Sc12Ga3SbO24 (space group R3, No. 146) was studied in HSE06, where its unit cell volume (hexagonal axes, 120 atoms) equals 1399 Å³.